{"compound": "monoclinic Ag4Al3", "space_group": "No. 8", "method": "GGA-PBEsol", "volume of the unit cell (14 atoms) [Å³]": 226.4}
{"compound": "orthorhombic NbWMo", "space_group": "No. 42", "method": "DFT-LDA", "unit cell volume (12 atoms) [Å³]": 190.0}
{"compound": "monoclinic Zr2Ti2Si3GeTe4", "space_group": "No. 9", "method": "PET-MAD-S 1.6 (machine-learned potential)", "remark": "doubtful: it relaxed to a cell whose proportions differ from the given one's by over 8%", "unit cell volume [Å³]": 1057, "number of formula units Z": 4}
{"compound": "tetragonal TiTaWAl", "space_group": "No. 99", "method": "rSCAN", "cell volume V (4 atoms) [Å³]": 65.70}
{"compound": "InGa3P3Sb", "space_group": "Pm", "method": "HSE", "volume of the unit cell [Å³]": 189.0, "number of atoms in the cell": 8}
{"compound": "orthorhombic BaCu2GeSe4", "space_group": "No. 23", "method": "r²SCAN", "unit-cell volume (Z = 2) [Å³]": 418.3}
{"compound": "tetragonal TaRh2Al5", "space_group": "No. 139", "method": "r²SCAN", "volume of the unit cell [Å³]": 234.5, "number of formula units Z": 2}
{"compound": "orthorhombic SiGeO4", "space_group": "No. 20", "method": "GGA-PBE", "cell volume [Å³]": 361.1, "number of formula units Z": 4}
{"compound": "chalcopyrite CdGeAs2", "method": "GGA-PBEsol", "cell volume V [Å³]": 400.0, "number of formula units Z": 4}
{"compound": "tetragonal CrBr2", "space_group": "No. 88", "method": "r2SCAN+U+rVV10", "unit cell volume (24 atoms) [Å³]": 645.4, "volume per atom [Å³]": 26.89}
{"compound": "tetragonal Sr4Bi2S", "space_group": "No. 139", "method": "DFT-LDA", "unit cell volume (Z = 2) [Å³]": 497.9, "volume per atom [Å³]": 35.56}
{"compound": "rhombohedral MgZnO2", "space_group": "No. 160", "method": "GGA-PBE", "conventional cell volume (hexagonal axes) [Å³]": 146.9, "number of formula units Z": 3, "volume per atom [Å³]": 12.24}
{"compound": "ZrTaGe2", "space_group": "Pmmm", "method": "PET-MAD-S 1.6 (machine-learned potential)", "cell volume V [Å³]": 71.44, "number of formula units Z": 1}
{"compound": "La4CuAg2In", "space_group": "R-3m", "method": "r²SCAN", "unit cell volume (hexagonal axes) [Å³]": 662.1, "number of atoms in the cell": 24}
{"compound": "Ga2TiO5", "space_group": "Cmcm", "method": "HSE", "unit cell volume (Z = 4) [Å³]": 353.9}
{"compound": "tetragonal Zr5Au3", "space_group": "No. 123", "method": "GGA-PBEsol", "volume of the unit cell (Z = 1) [Å³]": 161.3}
{"compound": "Sr3Pb2Ti6SnO18", "space_group": "Amm2", "method": "r²SCAN", "conventional cell volume [Å³]": 782.4, "number of atoms in the cell": 60}
{"compound": "rhombohedral GaMg2Ge", "space_group": "No. 160", "method": "r²SCAN", "unit cell volume (hexagonal axes, 12 atoms) [Å³]": 255.1}
{"compound": "orthorhombic Ti4C3N", "space_group": "No. 65", "method": "MACE-MPA-0 (machine-learned potential)", "volume of the conventional unit cell [Å³]": 160.2, "number of formula units Z": 2, "volume per atom [Å³]": 10.01}
{"compound": "tetragonal ZnWO4", "space_group": "No. 88", "method": "PET-OMat-S (machine-learned potential)", "unit cell volume [Å³]": 279.8, "number of atoms in the cell": 24}
{"compound": "Cu3InRh2O6", "space_group": "C2/m", "method": "PET-OMAD-S (machine-learned potential)", "volume of the unit cell [Å³]": 292.7, "number of formula units Z": 2}
{"compound": "trigonal LaBiAl2O6", "space_group": "No. 164", "method": "r²SCAN", "cell volume V [Å³]": 132.0, "number of formula units Z": 1}
{"compound": "cubic BaSnO3", "space_group": "Pm-3m", "method": "GGA-PBEsol", "unit-cell volume [Å³]": 70.03, "number of formula units Z": 1}
{"compound": "K2ZrO3", "space_group": "P63/mcm", "method": "HSE06+D3", "unit cell volume (24 atoms) [Å³]": 352.8}
{"compound": "rhombohedral Ti3Co4Zn", "space_group": "No. 166", "method": "r²SCAN", "conventional cell volume (hexagonal axes, 24 atoms) [Å³]": 304.3}
{"compound": "orthorhombic CaCuPt4", "space_group": "No. 65", "method": "revPBE", "cell volume (Z = 2) [Å³]": 218.5, "volume per atom [Å³]": 18.21}
{"compound": "monoclinic Sc6Se5", "space_group": "No. 12", "method": "r²SCAN", "volume of the unit cell (22 atoms) [Å³]": 467.5}
{"compound": "tetragonal CaMgP", "space_group": "No. 139", "method": "DFT-LDA", "unit cell volume (12 atoms) [Å³]": 239.4}
{"compound": "BaSrRu2O6", "space_group": "Imm2", "method": "SevenNet-l3i5 (machine-learned potential)", "cell volume (20 atoms) [Å³]": 261.2}
{"compound": "trigonal NbWMo2S8", "space_group": "No. 156", "method": "PBE+D3(BJ)", "unit-cell volume [Å³]": 211.2, "number of formula units Z": 1}
{"compound": "SnGe", "space_group": "F-43m", "method": "r²SCAN", "unit cell volume (8 atoms) [Å³]": 230.0}
{"compound": "monoclinic NaPa3O8", "space_group": "No. 6", "method": "r2SCAN+rVV10", "conventional cell volume (Z = 1) [Å³]": 148.0}